Simulation summary

Compound	Space group	System	Theory	Frequency below which heat is carried in 100 nm grains (50%) [cm-1]	Frequency below which heat is carried in 100 nm grains (90%) [cm-1]
silver zinc tin sulfide	I-4	at 300 K	r2SCAN	35	101
Hf2ZrNi4Sb4	I-42m	at 600 K	r2SCAN	64	155
BeNa<sub>2</sub>GeO<sub>4</sub>	P2<sub>1</sub>/c	at 300 K	r2SCAN	78	238
Bi<sub>2</sub>MgCaSr	Cmc2<sub>1</sub>	at 600 K	r2SCAN+rVV10	40	116
ZrPt<sub>2</sub>Ba<sub>3</sub>O<sub>9</sub>	P6<sub>3</sub>/mmc	at 300 K	r2SCAN	77	294
Sn<sub>2</sub>MnTe<sub>4</sub>	C2/m	at 300 K	r2SCAN+rVV10	33	77
Bi<sub>2</sub>Sr<sub>3</sub>Te<sub>2</sub>S<sub>4</sub>	R-3m	at 600 K	r2SCAN+rVV10	42	120
VCrGa<sub>2</sub>O<sub>6</sub>	R3	at 300 K	r2SCAN+U	110	288
MgRh2IrO6	R3	at 300 K	r2SCAN	99	187
lithium peroxide	Pnma	at 300 K	r2SCAN	148	278
SrIn2S4	Cccm	at 600 K	r2SCAN+rVV10	43	139
AgYSrTe<sub>2</sub>S	Cmcm	at 600 K	r2SCAN+rVV10	40	110